First-principles data

Task: estimate the r2SCAN+rVV10 result for cubic calcium antimonide (Ca₄Sb₃) [I-43d].
Answer: net moment 0.00 μB per atom

Q: What does r²SCAN give for orthorhombic Ba₃Ag₂ intermetallic [Cmmm]?
A: The net moment is 0.17 μB per atom.

Q: What does r²SCAN give for TaMo2S6 [Cm]?
A: The net moment is 0.00 μB per atom.

Q: What does r2SCAN+rVV10 give for RbWOCl5 [P1]?
A: The net moment is 0.00 μB per atom.